DFT results

cubic CsPbCl3 [Pm-3m] by r2SCAN+D3(BJ) → cell volume V 178.5 Å³, number of atoms in the cell 5
Ho3Cu3Sb4 [I-43d] by r²SCAN → unit-cell volume 860.4 Å³, number of formula units Z 4